Simulation summary

| formula | space group | functional | result |
|---|---|---|---|
| Fe2Ru9Cu intermetallic | P4/mmm | GGA-PBEsol | cell volume 153.0 Å³; number of atoms in the cell 12 |
| Li2BiSbS4 | C2 | HSE | cell volume 340.0 Å³; number of atoms in the cell 16; volume per atom 21.25 Å³ |
| potassium iridium lead hydride KIrPbH6 | P4/nmm | r²SCAN | cell volume (Z = 2) 235.4 Å³ |
| HfAu3 intermetallic | I4/mmm | MACE-MPA-0 (machine-learned potential) | cell volume (Z = 2) 146.4 Å³; volume per atom 18.30 Å³ |
| MoPt8 intermetallic | I4/mmm | EAM (force field) | cell volume (18 atoms) 272.4 Å³ |
| Hf2Pt2Se7Te | P3m1 | rVV10 | cell volume 296.7 Å³; number of formula units Z 1 |
| sodium copper arsenide NaCu6As3 | P-31m | r²SCAN | cell volume 353.0 Å³; number of formula units Z 2 |
| Cd4HgTe5 | Imm2 | LDA | cell volume 652.8 Å³; number of formula units Z 2 |